{"compound": "Sc2SnO2", "space_group": "I4/mmm, no. 139", "method": "r2SCAN+rVV10", "net moment [μB/formula unit]": 0.00}